{"compound": "Sr₂P₄O₁₂·6H₂O", "space_group": "P-1", "method": "DFT-r2SCAN", "stiffness coefficient c24 [GPa]": 3.6, "stiffness coefficient c25 [GPa]": 0.1, "stiffness coefficient c26 [GPa]": 7.6, "stiffness coefficient c34 [GPa]": 2.6, "stiffness coefficient c35 [GPa]": -0.9, "stiffness coefficient c36 [GPa]": -2.0}